DFT results

We ran GGA-PBEsol on monoclinic Ba5O6 [Cm] and found that its magnetic moment per formula unit is 0.00 μB.